Calculated properties

According to r2SCAN meta-GGA, the (010) surface of Al₂GaP₂Sb (space group Cm) (d_slab = 6.0 Å) has a VBM depth below vacuum of 5.54 eV.
At the HSE06 hybrid DFT level, AuSi (space group Immm) shows a lowest zone-center optical phonon frequency (negative if imaginary) of 45.02 cm-1.
According to r2SCAN+rVV10, SrBi2S4 (space group Cmcm) has a ratio of bulk modulus to shear modulus of 2.32, a longitudinal wave velocity of 4.14 km/s, a shear sound velocity of 2.17 km/s, an average acoustic velocity of 2.43 km/s, a Debye temperature (Θ_D) of 244 K and an amorphous limit of the lattice thermal conductivity of 0.54 W m⁻¹ K⁻¹.
At the HSE06 hybrid DFT level, In₂Pt₃PdCa₄ (space group P1) shows a formation energy from the elements of -0.94 eV atom⁻¹.
According to r2SCAN+rVV10, OsBr₂Cl₆ (space group P2₁/c) has a c-axis hole mass m_h,c of 0.87 mₑ and a hole effective mass along the b axis of 1.1 mₑ.
According to r2SCAN+SOC, C₁₆H₁₆CdN₆O₈ (space group P1̄) has a valence-band spin splitting Δ_v of 0.00 meV, a VB spin-splitting coefficient α of 0.00 eV Å, a magnitude of the conduction-band spin splitting of 0.00 meV and a conduction band spin splitting parameter α_c of 0.00 eV Å.
At the r2SCAN+rVV10 shifted to the HSE06 gap level, YbHAt (space group P4/nmm) shows a calculated blueshift of the absorption onset from the bandgap of 0.21 eV, an optical absorption edge at 10 μm⁻¹ (direct transitions only) of 3.09 eV, a direct optical absorption coefficient α at λ = 589 nm of 0.00 per μm and an ideal solar cell efficiency for a 0.5 μm thick absorber with direct absorption only of 12.6 %.
At the r2SCAN meta-GGA level, Zn₂IrSr₃ (space group Pnma) shows a first-neighbor distance r(Ir–Zn) of 2.52 angstrom, a first-neighbor distance r(Sr–Ir) of 3.11 angstrom and a first-neighbor distance r(Sr–Zn) of 3.13 angstrom.
At the r2SCAN+rVV10 level, CdAlBiTe (space group R3m) shows a theoretical density of 5.98 g cm⁻³, an E_compound − E_competing phases of 12 meV per atom and a cohesive energy (E_coh) of 2.78 eV atom⁻¹.
According to DFT (PBEsol), IrCoLuGe₂ (space group I4̄m2) ((001)-plane biaxial strain: -0.75%) has a lowest zone-center optical phonon frequency (negative if imaginary) of 94.95 cm-1.
According to r2SCAN meta-GGA, TiAl (space group I41/amd) has a first-neighbor distance r(Ti–Al) of 2.72 angstrom.
At the r2SCAN meta-GGA level, NpNa₂O₂F₄ (space group C2/m) shows a calculated minimum direct band gap of 1.56 eV and a calculated band gap in the presence of spin-orbit coupling of 1.25 eV.
According to r2SCAN meta-GGA, In₂MgGeN₄ (space group I4̄2m) has a calculated band gap of 1.24 eV.
At the r2SCAN+U level, VNiO₃ (space group P1̄) shows a total magnetic moment per atom of 0.00 μB/atom.
At the r2SCAN and r2SCAN+rVV10 level, KSb (space group P21/c) shows a frequency of the highest polar LO mode of 162 cm-1.
At the DFT (PBEsol) level, ordered PbHf₀.₅Zr₀.₅O₃ (space group Amm2) (1:1 superlattice) shows a hole effective mass (harmonic mean over directions) of 0.570 mₑ.
According to r2SCAN meta-GGA, the (110) surface of CuAl2-type Sn₂Fe (terminated by Sn over 2 Fe) has an E_vac − E_F of 4.43 eV.
At the r2SCAN meta-GGA level, Zn₈Pt₃Ba₃ (space group Immm) shows a partial DOS of Ba 5d states at E_F per eV and Ba atom of 0.72, a partial DOS of Pt 5d states at E_F per eV and Pt atom of 0.19 and a partial DOS of Zn 3d states at E_F per eV and Zn atom of 0.010.
At the r2SCAN meta-GGA level, La4Sn2As (space group I-42d) shows a lanthanum electric field gradient (V_zz) of 7.49 ×10²¹ V/m², a lanthanum electric field gradient (EFG) asymmetry parameter of 0.60, a magnitude of e²qQ/h at the La site of 37.3 MHz, a highest nuclear quadrupole resonance frequency of lanthanum of 7.69 MHz, a tin electric field gradient (V_zz) of 4.38 ×10²¹ V/m² and a tin electric field gradient (EFG) asymmetry parameter of 0.83.
According to HISS, CoGe₂ (space group Cmce) ([001], [100] shear strain component = +5.4%) has a density of states within about 0.4 eV of the Fermi energy of 0.234 states/eV per atom, a strain energy E_s of 9.550 meV per atom and a shear stress of 4.126 GPa.
According to PBEsol+DMFT, NiLaMg₂Ba (space group P4/mmm) has a maximum dynamically screened moment of a d shell in the paramagnetic state of 0.000 Bohr magnetons, a largest instantaneous d-shell magnetic moment of 0.913 Bohr magnetons and a quasiparticle mass renormalisation of 1.022.
According to HSE06+SOC, conduction electrons in cubic Rb₂S has a S at carrier concentration 1e+18 cm⁻³ and T = 600 K of -450 uV/K, a S at carrier concentration 1e+19 cm⁻³ and T = 600 K of -257 uV/K and a S at carrier concentration 1e+20 cm⁻³ and T = 600 K of -95 uV/K.
At the r2SCAN+D3(BJ) level, TaSbO₅ (space group P4/n) shows a formation energy from the elements of -2.15 eV atom⁻¹.
According to r2SCAN meta-GGA, SnPtMgLi (space group F4̄3m) has an unscreened Drude plasma energy of 6.63 eV, a lowest volume plasmon energy E_p of 2.07 eV, a width of the transparent window on the high-energy side of the plasmon of 0.21 eV, a plasmonic FOM (−Re ε/Im ε) at 633 nm of 1.3, a solar-weighted absorptance of an optically thick sample of 35 % and a daylight transmission at 10 nm thickness of 81 %.